Simulation summary

Within rigid-ion Morse (force field), ilmenite zinc metastannate is found to have a unit-cell volume (hexagonal axes) of 336.6 Å³ and a number of atoms in the cell of 30.
Within r²SCAN, Ta$_2$SrBa$_3$O$_9$ (P$\bar{3}$m1) is found to have a unit-cell volume (Z = 1) of 233.9 Å³.
Within r2SCAN+SOC, MoW$_2$TaN$_4$ (Amm2) is found to have a unit-cell volume of 164.9 Å³ and a number of formula units Z of 2.
Within GGA-PBE, sphalerite (zinc sulphide) is found to have a unit-cell volume of 161.5 Å³ and a number of formula units Z of 4.
Np (neptunium) (Im$\bar{3}$m) was studied in r²SCAN, where its unit-cell volume (2 atoms) equals 34.37 Å³.
Al$_2$Ga$_3$P$_4$Sb (R3m) was studied in GGA-PBEsol, where its unit-cell volume (hexagonal axes) equals 653.2 Å³, its number of formula units Z equals 3 and its volume per atom equals 21.77 Å³.
Within r2SCAN+rVV10, YTlCl$_4$ (P2/c) is found to have a unit-cell volume (Z = 2) of 363.6 Å³.
Within GGA-PBE, LuSH (P4/nmm) is found to have a unit-cell volume (Z = 2) of 86.79 Å³.